{"compound": "monazite-type NdAsO₄", "method": "r2SCAN", "unit cell volume [Å³]": 319.4, "number of atoms in the cell": 24, "volume per atom [Å³]": 13.31}